Calculated properties

| Formula | Symmetry | Theory | Result |
|---|---|---|---|
| trigonal Al2In4N3As3 | P3m1 | PET-MAD-S 1.6 (machine-learned potential) | volume of the conventional unit cell 235.2 Å³; number of atoms in the cell 12 |
| orthorhombic Mo4RuNb | Cmm2 | DFT-r2SCAN | volume of the conventional unit cell (Z = 2) 188.1 Å³ |
| ilmenite nickel titanate | - | DFT-r2SCAN | volume of the conventional unit cell (hexagonal axes, 30 atoms) 300.0 Å³ |
| tetragonal PdCaF4 | I4/mcm | r2SCAN+rVV10 | volume of the conventional unit cell (Z = 4) 317.0 Å³; volume per atom 13.21 Å³ |
| monoclinic TaCuO3 | C2/m | r2SCAN+D3(BJ)-ATM | volume of the conventional unit cell 538.7 Å³; number of atoms in the cell 40 |
| CaGa2P2O7 | R32 | MACE-MPA-0 (machine-learned potential) | volume of the conventional unit cell (hexagonal axes, 36 atoms) 553.7 Å³ |
| hexagonal Pb2SrLi3 | P6/mmm | DFT-PBEsol | volume of the conventional unit cell (6 atoms) 152.7 Å³ |
| cubic GaZnCoIr | F-43m | DFT-r2SCAN | volume of the conventional unit cell (Z = 4) 202.8 Å³ |
| monoclinic InAlSc4YN7 | Cm | SevenNet-0 (machine-learned potential) | volume of the conventional unit cell 329.1 Å³; number of formula units Z 2 |
| trigonal ZnS (zinc sulfide) | P3m1 | DFT-PBEsol | volume of the conventional unit cell 307.5 Å³; number of atoms in the cell 16 |
| L10 NiCo | P4/mmm | DFT-r2SCAN | volume of the conventional unit cell 21.26 Å³; number of atoms in the cell 2 |
| monoclinic BiLu2SbO8 | C2 | DFT-r2SCAN | volume of the conventional unit cell 296.3 Å³; number of formula units Z 2; volume per atom 12.35 Å³ |
| antifluorite lithium selenide | - | WC | volume of the conventional unit cell 210.4 Å³; number of formula units Z 4 |
| A15 RhCr3 | Pm-3n | DFT-PBEsol | volume of the conventional unit cell (8 atoms) 95.51 Å³ |
| tetragonal Ta3S2 | I4/mmm | vdW-DF2 | volume of the conventional unit cell 197.0 Å³; number of formula units Z 2; volume per atom 19.70 Å³ |
| hexagonal RuB (ruthenium monoboride) | P-6m2 | DFT-r2SCAN | volume of the conventional unit cell 20.10 Å³; number of atoms in the cell 2 |